Within r2SCAN+rVV10, AsVS2Se2 [P3m1, No. 156] (remark: another spin order may be lower) is found to have a magnetic moment per formula unit of 0.97 μB.